DFT results

Y3Cu8Zn3 [#71]
functional: r2SCAN
mean Bader charge (Y): 1.70 e
mean Bader charge (Cu): -0.57 e
mean Bader charge (Zn): -0.18 e

C13H9Cl2N5OS2 [#2]
functional: r²SCAN+rVV10
mean Bader charge (C): 0.34 e
mean Bader charge (H): 0.12 e
mean Bader charge (O): -1.18 e
mean Bader charge (N): -0.87 e
mean Bader charge (S): 0.27 e
mean Bader charge (Cl): -0.23 e

C17H15IO2S [#2]
functional: r²SCAN+rVV10
mean Bader charge (C): 0.01 e
mean Bader charge (H): 0.05 e
mean Bader charge (O): -1.25 e
mean Bader charge (S): 1.37 e
mean Bader charge (I): 0.13 e

SrY2PdO6 [#14]
functional: r2SCAN
mean Bader charge (Sr): 1.58 e
mean Bader charge (Y): 2.22 e
mean Bader charge (Pd): 1.49 e
mean Bader charge (O): -1.25 e